First-principles data

r2SCAN with spin–orbit coupling predicts that ScSe2H (space group Pmn21) has a spin-splitting energy ΔE (VB) of 0.00 meV and a conduction-band spin splitting of 1 meV.
r2SCAN+rVV10 gives YAgNa2Cl6 (space group R3) a Vzz at the Ag nucleus of 1.59 ×10²¹ V/m², an Ag quadrupolar asymmetry parameter ηQ of 0.00, a Vzz at the Y nucleus of 0.20 ×10²¹ V/m² and an Y quadrupolar asymmetry parameter ηQ of 0.00.
PET-OMat-S (machine-learned potential) gives CrTiN (space group P4/nmm) (remark: without LO-TO splitting) a top zone-centre optical mode of 614 cm-1.
PBEsol gives a Ti-for-Sc substitution (site 1 of 3) in Al4GaSc3N8 (space group Cm) (substitution level 1/6) a substitution energy E_sub of 1.3 eV.
r²SCAN gives Ag2Yb (space group I4/mmm) a first-neighbor distance r(Ag–Ag) of 2.96 Å and a first-neighbor distance r(Yb–Ag) of 3.07 Å.
r²SCAN gives Tm2BaO4 (space group P-6) (remark: 4f moments left out) a total magnetic moment per atom of 0.0 Bohr magnetons per atom.
r²SCAN predicts that SrIr2Ge2 (space group I4/mmm) has an E_form of -0.7 eV atom⁻¹.
r2SCAN+rVV10 predicts that PbBaSe2 (space group Pmm2) has a mean energy of the filled selenium 4p states measured from the valence band edge of -1.39 eV.
r2SCAN+U gives YBi3O6 (space group Ia-3) an E_form of -1.9 eV atom⁻¹.
HSE06 with spin–orbit coupling predicts that n-type carriers in Mg2Bi3Sb3O14 (space group R-3m) has a maximum power factor per unit relaxation time (PF/τ) for Seebeck magnitudes ≥ 100 μV/K at room temperature of 3.7 ×10¹⁰ W/(m K² s).
HSE06 with spin–orbit coupling gives holes in anti-K2NiF4-type Bi2Ba4O a (PF/τ)_max (300 K) of 4.3 ×10¹⁰ W/(m K² s), a (PF/τ)_max (600 K) of 8.9 ×10¹⁰ W/(m K² s) and a (PF/τ)_max (900 K) of 14 ×10¹⁰ W/(m K² s).
r²SCAN gives η-Mn3W3C (remark: metallic, and in good metals electrons carry most of the heat) a Pugh's ductility index (B/G) of 1.44, a longitudinal wave speed cL of 5.41 km s⁻¹, a S-wave velocity VS of 3.25 km s⁻¹, an average elastic wave velocity vm of 3.59 km s⁻¹, a Debye characteristic temperature of 458 K and a glass limit of κ_lat of 1.2 W/m-K.